Simulation summary

We ran r²SCAN+rVV10 on RaSr2Sb2 in P-3m1 and found that its mean Bader charge (Ra) is 1.36 e, its mean Bader charge (Sr) is 1.37 e and its mean Bader charge (Sb) is -2.05 e.
We ran r2SCAN meta-GGA on BaSr3Ti4O12 in P4/mmm and found that its mean Bader charge (Ba) is 1.56 e, its mean Bader charge (Sr) is 1.63 e, its mean Bader charge (Ti) is 2.33 e and its mean Bader charge (O) is -1.32 e.
When CrTiS3 in R-3 is calculated with r2SCAN meta-GGA, the mean Bader charge (Cr) is 1.38 e, the mean Bader charge (Ti) is 1.76 e and the mean Bader charge (S) is -1.04 e.
When ZrPdCu4 in F-43m is calculated with r2SCAN meta-GGA, the mean Bader charge (Zr) is 1.70 e, the mean Bader charge (Pd) is -0.69 e and the mean Bader charge (Cu) is -0.25 e.
When CaAl2Si2O8 in P21 is calculated with r2SCAN meta-GGA, the mean Bader charge (Ca) is 1.67 e, the mean Bader charge (Al) is 2.58 e, the mean Bader charge (Si) is 3.33 e and the mean Bader charge (O) is -1.69 e.
We ran r2SCAN meta-GGA on Mo5Cr3 in Cmmm and found that its mean Bader charge (Mo) is -0.13 e and its mean Bader charge (Cr) is 0.22 e.
When high-pressure clinoenstatite (MgSiO3) in C2/c is calculated with r2SCAN meta-GGA, the mean Bader charge (Mg) is 1.77 e, the mean Bader charge (Si) is 3.32 e and the mean Bader charge (O) is -1.70 e.
We ran r²SCAN+U on CuRuTaO6 in Pc and found that its mean Bader charge (Cu) is 1.33 e, its mean Bader charge (Ru) is 2.19 e, its mean Bader charge (Ta) is 3.03 e and its mean Bader charge (O) is -1.09 e.